DFT results

| Crystal | Symmetry | Case | Method | Remark | Result |
|---|---|---|---|---|---|
| orthorhombic SrBa2O3 | Immm, No. 71 | (103) face | r2SCAN meta-GGA | - | surface formation energy 0.5 J/m^2 |
| monoclinic Al11RhLa | C2/m, No. 12 | - | r2SCAN meta-GGA | - | C_abs/V of a small sphere in water (400–700 nm) 9.6 μm²/μm³; C_abs/V of a small sphere in water (700–1350 nm) 2.2 μm²/μm³ |
| hexagonal GaZr5Si3 | P6_3/mcm, No. 193 | - | r2SCAN meta-GGA | - | V_zz at the Ga nucleus 3.41 ×10²¹ V/m²; η of the EFG at Ga 0.00; modulus of the gallium nuclear quadrupole coupling e²Qq/h 14.1 MHz; frequency of the uppermost Ga NQR line 7.06 MHz; V_zz at the Si nucleus -2.00 ×10²¹ V/m²; η of the EFG at Si 0.90 |
| trigonal Bi4GeS7 | P-3m1, No. 164 | - | HSE06 hybrid DFT | - | theoretical electronic band gap 1.3 eV |
| AgZn3InO5 | P1 | - | r2SCAN meta-GGA | without LO-TO splitting | maximum zone-center phonon frequency (no LO-TO splitting) 597 1/cm |
| orthorhombic CdMgTe2 | Pmn2_1, No. 31 | at 300 kelvin | r2SCAN+rVV10 | - | cubic anharmonic force as a percentage of the harmonic force at classical thermal displacements 24; 4ph percentage of the scattering rate of heat-carrying modes 23; coherence contribution to lattice thermal conductivity in percent 1 |
| orthorhombic Mg2SrO3 | Immm, No. 71 | at 300 kelvin | r2SCAN meta-GGA | - | frequency at 50% cumulative lattice thermal conductivity for 100 nm grains 220 1/cm; frequency at 90% cumulative lattice thermal conductivity for 100 nm grains 437 1/cm |
| cubic SnCuAu2 | Fm-3m, No. 225 | under 2 GPa | PET-OMat-S (machine-learned potential) | - | lowest q = 0 optical phonon frequency ν_opt (minus sign if imaginary) 75.89 1/cm |
| hexagonal Sn2Hf6As | P-62m, No. 189 | - | r2SCAN meta-GGA | - | absorptive part of the interband relative permittivity at 0.5 eV 43; absorptive part of the interband relative permittivity at 0.75 eV 34; absorptive part of the interband relative permittivity at 1 eV 34; absorptive part of the interband relative permittivity at 1.25 eV 34; absorptive part of the interband relative permittivity at 1.5 eV 31; absorptive part of the interband relative permittivity at 2 eV 26 |
| trigonal ZnCa2O3 | P-3m1, No. 164 | - | LDA+U | doubtful | reciprocal of the direction-averaged inverse hole effective mass 0.924 m_e |
| rhombohedral ULa3Tl3S8 | R-3m, No. 166 | - | r2SCAN+rVV10 shifted to the HSE06 gap | - | theoretical onset–gap separation (E_onset − E_gap) 0.17 eV; direct absorption onset at α = 10 μm⁻¹ 4.49 eV; linear absorption coefficient (direct transitions, 589 nm) 0.00 per μm; limiting efficiency of a 0.5-micrometre-thick solar cell based on the direct absorption spectrum 4.3 % |
| delafossite CuYO2 | R-3m, No. 166 | - | r2SCAN meta-GGA | - | static k value 10 |
| trigonal AlIn2As3 | P3m1, No. 156 | - | GLLB-SC | - | theoretical smallest direct gap 0.777 eV |
| Sc2IrPt | P4/mmm | (100) surface, ending in half a plane of IrPt over 2 Sc | r2SCAN meta-GGA | - | perpendicular relaxation of the outermost iridium atoms away from the slab's central plane -0.39 angstrom; perpendicular relaxation of the outermost platinum atoms away from the slab's central plane -0.12 angstrom |
| rhombohedral SnIn3Na3O8 | R-3m, No. 166 | - | r2SCAN shifted to the HSE06 gap | - | long-wavelength index of refraction 1.82; clamped-ion dielectric permittivity ε(∞) 3.32; n at 589 nm 1.86; double refraction at long wavelengths 0.091; 589 nm birefringence 0.098; Abbe number V_d 31 |
| Tm5Mg24 | I-43m | - | r2SCAN meta-GGA | - | compression modulus 43 GPa |
| cubic In4Sb3Bi | P-43m, No. 215 | - | revTPSS | - | cell volume per atom 36 Å3/atom |
| tetragonal CuCoSc2 | P4/mmm, No. 123 | - | r2SCAN meta-GGA | - | unscreened intraband plasma energy 5.26 eV; minimum unscreened plasma energy over polarizations 5.14 eV; ħω of the lowest plasmon 13.38 eV; plasmonic quality factor −ε_1/ε_2 at 633 nm 0.00; opaque-surface solar absorptance α_sol 46 %; luminous transmittance T_lum for a 10 nm thin film 35 % |
| Hf3Al3C5 | P63/mmc | - | r2SCAN meta-GGA | - | wavelength of the dip in reflectivity 520 nm; reflectance at the dip 24 % |
| triclinic Tc2LiBr8 | P1, No. 1 | - | r2SCAN+rVV10 | - | theoretical electronic band gap 0.6 eV |
| InCrSe3 | Cmc21 | - | r2SCAN+rVV10 shifted to the HSE06 gap | - | theoretical onset–gap separation (E_onset − E_gap) 0.39 eV; direct absorption onset at α = 10 μm⁻¹ 2.10 eV; linear absorption coefficient (direct transitions, 589 nm) 11 per μm; limiting efficiency of a 0.5-micrometre-thick solar cell based on the direct absorption spectrum 21.0 % |
| monoclinic ZrCe2Ba3As6 | C2/m, No. 12 | - | r2SCAN+rVV10 | - | formation energy from the elements -1.4 eV per atom |
| cubic AgNi4Mg | F-43m, No. 216 | - | r2SCAN with spin–orbit coupling | - | orbital moment μ_L of Ni for spins parallel to the a axis 0.033 μB |
| NiSbF5 | P-1 | - | r2SCAN+U | - | phonon free energy F_ph(50 K) 48 meV/atom; phonon free energy F_ph(100 K) 45 meV/atom; phonon free energy F_ph(200 K) 31 meV/atom; phonon free energy F_ph(298 K) 8 meV/atom; phonon free energy F_ph(600 K) -101 meV/atom; phonon free energy F_ph(1000 K) -304 meV/atom |